Computed values

* CsHBr₂ [No. 71]: HSE06 calculated smallest direct gap 5.66 eV